r²SCAN+rVV10 predicts that BaGa2GeS6 (C2/c) has a me* of 0.94 m₀.
PBEsol gives Pb4CdS2Se3 (R3m) (remark: doubtful) a me* of 0.13 m₀.
rVV10 gives C6H18Si2Se (C2/c) a me* of 0.49 m₀.
PBEsol predicts that ordered Sc0.5In0.5N (Pmc21) has a me* of 0.35 m₀.
r²SCAN+rVV10 predicts that Cs3AuI2 (Immm) has a me* of 0.80 m₀.
r2SCAN predicts that Fr2MnCl6 (Fm-3m) has a me* of 1.37 m₀.
r2SCAN predicts that Cs3YAc2O6 (C2/m) has a me* of 0.55 m₀.
r²SCAN+D3(BJ) predicts that C6H4N2Se (P21/c) (at 3 GPa) (remark: doubtful: two programs disagree under rVV10) has a me* of 2.46 m₀.
HSE06 predicts that ScU3O10 (P-1) has a me* of 20.00 m₀.
r2SCAN predicts that rubidium hydrogen selenate (P1) has a me* of 0.66 m₀.
r²SCAN+D3(BJ) gives Sr2TeBr2 (R-3m) a me* of 0.60 m₀.
PBEsol predicts that Sr4TiGeO8 (Cmmm) (on the lattice of Sr4SiGeO8) (remark: doubtful) has a me* of 1.43 m₀.
HSE06+D3(BJ) predicts that C11H17NO3 (P1) (+0.75% uniaxial strain along [001]) (remark: doubtful) has a me* of 4.25 m₀.
r2SCAN predicts that Li2HgSiS3Se (Cm) has a me* of 0.24 m₀.
r²SCAN+rVV10 gives CaPbBr4 (P2/m) a me* of 0.77 m₀.
TPSS predicts that davemaoite (calcium metasilicate) (Pm-3m) has a me* of 0.40 m₀.
r2SCAN predicts that scandium sesquisulfide (R-3c) has a me* of 1.40 m₀.
vdW-DF-cx gives rubidium tetrachlorozincate (I4/mmm) a me* of 0.52 m₀.
PBEsol predicts that AuGaSTe (Cc) (remark: doubtful) has a me* of 0.25 m₀.
r2SCAN predicts that LiLaNpO5 (C2/c) has a me* of 5.30 m₀.
r2SCAN gives Hf4Ni4TlInSb2 (I-4) (on the lattice of Hf4Pt4TlInSb2) (remark: doubtful) a me* of 0.57 m₀.
r2SCAN predicts that Na3Li(NO3)4 (R32) has a me* of 2.00 m₀.
r2SCAN predicts that NaCuCd2F8 (Cmmm) has a me* of 8.30 m₀.
HSE06 predicts that SnBiO2Cl (I4mm) has a me* of 0.30 m₀.